Simulation summary

[PBEsol] Ta₂W₇ (P3̄m1): unit cell volume = 144.4 Å³, number of atoms in the cell = 9
[B3LYP] α-CdSO₄ (Pmn2₁): unit cell volume (Z = 2) = 156.1 Å³
[PET-OMat-S (machine-learned potential)] GaSn (P6₃/mmc): volume of the conventional unit cell = 99.80 Å³, number of atoms in the cell = 4, volume per atom = 24.95 Å³
[SG4] HfPd₂O₆ (P3̄1m): volume of the unit cell = 99.14 Å³, number of atoms in the cell = 9
[SevenNet-0 (machine-learned potential)] RbLiHgSe₂ (I4̄m2): conventional cell volume = 281.5 Å³, number of formula units Z = 2, volume per atom = 28.15 Å³
[HSE06] HgSO4 (Cmcm): volume of the conventional unit cell = 344.9 Å³, number of atoms in the cell = 24
[PBE] TaCo₃Al₂ (Pmma): cell volume (12 atoms) = 153.5 Å³
[r2SCAN] Cs₃MoO₃ (P1̄): unit-cell volume = 368.6 Å³, number of formula units Z = 2
[HSE06] CsKNa2Se2 (P4mm): unit cell volume (6 atoms) = 190.9 Å³
[MACE-MPA-0+D3(BJ) (machine-learned potential)] Be₃ZnO₄ (Amm2): volume of the unit cell (16 atoms) = 135.1 Å³
[rMS-RPBEl] VWPt2 (Cmmm): unit cell volume (8 atoms) = 116.4 Å³
[LDA] Ba₂Sr₂MoRuO₈ (Amm2): cell volume = 392.1 Å³, number of formula units Z = 2
[EAM (force field)] PtAu₃Ag (P1): volume of the unit cell = 164.0 Å³, number of formula units Z = 2
[PBE+D3(BJ)] Ga₂AsBi (P4̄m2): unit-cell volume (4 atoms) = 109.3 Å³
[r2SCAN] ZnAl2S4 (Fd-3m): cell volume (Z = 8) = 1005 Å³, volume per atom = 17.95 Å³
[PET-OMat-S (machine-learned potential)] ScHf₃N (Cmcm): unit-cell volume = 370.6 Å³, number of atoms in the cell = 20